Compound & Space group & Method & Long-wavelength limit of the optical refractive index n∞ & ε∞ & Index of refraction at 589 nm & Long-wavelength birefringence & Birefringence Δn at 589 nm & Photon energy at which the direct absorption coefficient reaches 1 μm⁻¹ [eV] \\
\hline
Fe2NaCl8 & C2/m, no. 12 & r2SCAN+U+rVV10 shifted to the HSE06 gap & 1.93 & 3.72 & 1.80 & 0.464 & 0.535 & 1.84 \\
Bi2AcO4Br & P4/mmm, no. 123 & r2SCAN shifted to the HSE06 gap & 2.27 & 5.13 & 2.37 & 0.169 & 0.201 & 3.14 \\